Computed values

PBE predicts that Mn21Ge2C6 (space group Fm-3m) (remark: another spin order may be lower) has a total spin moment of 20.04 μB/formula unit. r2SCAN predicts that CsCl-type LuMg has a total spin moment of 0.00 μB/formula unit. r2SCAN gives TiCo5 (space group Cmmm) a total spin moment of 6.88 μB/formula unit. r2SCAN gives Ca1 Ni2 Pr2 (space group P6̄m2) (remark: 4f moments left out) a total spin moment of 0.18 μB/formula unit. HSE12 gives Mn1 O6 Pd2 (space group P3̄1m) a total spin moment of 3.00 μB/formula unit. r2SCAN predicts that LaPd2 (space group Cmcm) has a total spin moment of 0.00 μB/formula unit. PBE predicts that Au2HgTl2Bi (space group Fmm2) has a total spin moment of 0.00 μB/formula unit. r2SCAN+rVV10 gives In1 Sb1 Si1 Sn1 (space group P1) a total spin moment of 0.00 μB/formula unit. r2SCAN+rVV10 predicts that F2 Hf1 N8 Y8 (space group C2/m) has a total spin moment of 0.00 μB/formula unit. r2SCAN gives Ca1 F4 Pt1 (space group I4/mcm) a total spin moment of 0.00 μB/formula unit. PBEsol predicts that Co1 Fe1 Ni14 (space group Amm2) (remark: another spin order may be lower) has a total spin moment of 12.69 μB/formula unit. r2SCAN predicts that C1 Gd2 O5 (space group Pnma) has a total spin moment of 0.00 μB/formula unit. AM05 predicts that Fe1 Pt1 (space group Pm3̄m) (remark: not the ground state) has a total spin moment of 3.43 μB/formula unit. r2SCAN gives Al1 Na1 S4 Si1 (space group I4̄) a total spin moment of 0.00 μB/formula unit. r2SCAN+U predicts that Cs4Co3F10 (space group P-1) has a total spin moment of 0.00 μB/formula unit. r2SCAN predicts that Be1 H6 Mg1 Na2 (space group P1̄) has a total spin moment of 0.00 μB/formula unit. HSE06+D3 gives Mo3 S5 Se1 (space group Pna2₁) a total spin moment of 0.00 μB/formula unit. r2SCAN predicts that O1 Rh1 Zr3 (space group Cmcm) has a total spin moment of 0.00 μB/formula unit. r2SCAN predicts that TlTiB2O5F (space group Cc) has a total spin moment of 0.00 μB/formula unit. r2SCAN predicts that Ca2 O16 Zr7 (space group C2/m) has a total spin moment of 0.00 μB/formula unit. r2SCANh gives KNa2Cu2AgP2 (space group C2/m) a total spin moment of 0.00 μB/formula unit. r2SCAN gives Pd9 Ta1 Ti6 (space group P4/nmm) a total spin moment of 0.00 μB/formula unit. r2SCAN+U predicts that Cl5 Li2 Mn1 (space group Cm) has a total spin moment of 0.00 μB/formula unit. r2SCAN+rVV10 gives Ge1 Mn1 O2 (space group P4/nmm) (remark: another spin order may be lower) a total spin moment of 4.98 μB/formula unit. r2SCAN gives Lu1 Ni1 Si3 (space group Cmmm) a total spin moment of 0.00 μB/formula unit. r2SCAN gives S4 Sn1 V1 (space group P3̄m1) (remark: another spin order may be lower) a total spin moment of 1.00 μB/formula unit. r2SCAN+D4 gives S1 Te1 (space group P3₂21) a total spin moment of 0.00 μB/formula unit. r2SCAN predicts that Cr1 O4 Ru8 Ti3 Zr12 (space group R3̄m) has a total spin moment of 0.00 μB/formula unit. r2SCAN+U+rVV10 predicts that AgCu2PdCl8 (space group P2/m) has a total spin moment of 0.00 μB/formula unit. r2SCAN+rVV10 predicts that Cl3 Rb1 Sr1 (space group R3̄) has a total spin moment of 0.00 μB/formula unit. r2SCAN predicts that La3 O12 V4 (space group P4₂/mmc) has a total spin moment of 0.00 μB/formula unit. r2SCAN+rVV10 gives K2Cu5Te5 (space group Cmcm) a total spin moment of 0.00 μB/formula unit.